DFT results

tetragonal LaAgOTe (space group P4/nmm, No. 129) by r²SCAN -> stiffness coefficient c11 130 GPa, stiffness coefficient c12 48.5 GPa, stiffness coefficient c13 46.6 GPa, stiffness coefficient c33 80.9 GPa, stiffness coefficient c44 30.4 GPa, stiffness coefficient c66 41.1 GPa
monoclinic Zr3FeIr2Ga2Al (space group Cm, No. 8) by r²SCAN (remark: metallic, and in good metals electrons carry most of the heat) -> bulk-to-shear modulus ratio 1.93, longitudinal sound velocity vL 5.28 km s⁻¹, transverse sound velocity 2.92 km s⁻¹, mean sound velocity vm 3.25 km s⁻¹, Debye temp. 378 K, glass limit of κ_lat 0.94 W/mK
orthorhombic Sc2Mo4Al3C3 (space group Cmcm, No. 63) by r²SCAN -> Sc 3d PDOS at EF (states/eV/Sc atom) 0.52, Mo 4d PDOS at EF (states/eV/Mo atom) 1.06, Al 3p PDOS at EF (states/eV/Al atom) 0.20, C 2p PDOS at EF (states/eV/C atom) 0.11
orthorhombic TiCoNiRh (space group Pmmm, No. 47) by r²SCAN -> cell volume per atom 12.5 A^3/atom
Hf2Ag3Au (space group P4mm) by r²SCAN -> ρλ along the worst axis 64.9 ×10⁻¹⁶ Ω m²
BS2 (space group P21/c), holes by r2SCAN + spin-orbit coupling -> Seebeck coefficient at 600 K and a carrier concentration of 1e+18 cm⁻³ 749 μV/K, Seebeck coefficient at 600 K and a carrier concentration of 1e+19 cm⁻³ 551 μV/K, Seebeck coefficient at 600 K and a carrier concentration of 1e+20 cm⁻³ 353 μV/K, Seebeck coefficient at 600 K and a carrier concentration of 1e+21 cm⁻³ 155 μV/K
fcc Al(100)/orthorhombic AlGaN2(010) [wurtzite (10-10)] junction, lattice match 4 by r2SCAN+rVV10 (remark: this method failed a lab check: work of separation) -> work per unit area to separate the interface into two free surfaces 2.16 J/m2
cubic LiMgIrH6 (space group P-43m, No. 215) by r²SCAN -> hull distance 0.0 meV per atom, cohesive energy of the solid 3.20 eV atom⁻¹, density 5.20 g cm⁻³, heat of formation with spin-orbit effects included -0.480 eV atom⁻¹
tetragonal NiRh4Ir5 (space group P4/mmm, No. 123) by r²SCAN -> CIELAB lightness L* 91, a* value 0.00, CIELAB b* (+ yellow, − blue) 1, CIELAB chroma C* 1
orthorhombic Nb3CrB7 (space group Cmcm, No. 63) by r²SCAN -> electric field gradient Vzz at Cr -1.82 ×10²¹ V/m², EFG asymmetry parameter η at the Cr site 0.03, magnitude of CQ(Cr) 6.59 MHz, highest nuclear quadrupole resonance frequency of chromium 3.30 MHz
tetragonal BaMgGa3 (space group I-4m2, No. 119) by r²SCAN -> shear modulus 34.6 GPa, Young's modulus (Y) 83.5 GPa, Poisson's ratio σ 0.21, density 5.20 g cm⁻³, bulk modulus 47.2 GPa, Ranganathan–Ostoja-Starzewski anisotropy index 0.38
orthorhombic Zn2AlO2N (space group Cmc2_1, No. 36), T = 300 K by r²SCAN -> lattice thermal conductivity along the a axis 24 W/mK, lattice thermal conductivity along the b axis 27 W/mK, κL along c 26 W/mK
orthorhombic RbNa2H3 (space group Immm, No. 71) by r2SCAN+D4 -> highest zone-center phonon frequency of the computed cell 936.5 cm⁻¹
monoclinic Sc6As3SeS2 (space group C2/m, No. 12) by r²SCAN -> avg. Bader charge (Sc) 1.66 e, avg. Bader charge (As) -1.79 e, avg. Bader charge (Se) -1.45 e, avg. Bader charge (S) -1.56 e
AlMoSbO6 (space group P-31c) by r²SCAN -> net magnetic moment μ 0.00 μB per atom
orthorhombic Tl3Cd2Cl7 (space group Pbam, No. 55) by r2SCAN+rVV10 -> mean Bader atomic volume of thallium 29.6 Å^3, mean Bader atomic volume of cadmium 17.9 Å^3, mean Bader atomic volume of chlorine 29.9 Å^3